DFT results

## rutile TiO₂ (P4₂/mnm, No. 136), pair made of an aluminum substitutional on titanium and a fluorine substitutional on oxygen
r²SCAN results
remark: sensitive to the host's soft mode
lowest energy found relative to the nearest pair (charge 0, 3.49 Å apart): 0.15 eV
lowest energy found relative to the nearest pair (charge 0, 3.56 Å apart): 0.15 eV
lowest energy found relative to the nearest pair (charge 0, 4.08 Å apart): 0.18 eV
lowest energy found relative to the nearest pair (charge 0, 4.52 Å apart): 0.12 eV
lowest energy found relative to the nearest pair (charge 0, 4.57 Å apart): 0.14 eV

## 2H-WS2 (P63/mmc), O on S's site next to Re on W's site
r²SCAN results
lowest energy found relative to the nearest pair (charge +1, 3.96 Å apart): -0.22 eV
lowest energy found relative to the nearest pair (charge +1, 4.6 Å apart): -0.25 eV
lowest energy found relative to the nearest pair (charge +1, 5.06 Å apart): -0.23 eV

## cubic ZnS, pair made of a chlorine substitutional on sulfur and a missing zinc atom
r²SCAN results
lowest energy found relative to the nearest pair (charge -1, 4.47 Å apart): 0.66 eV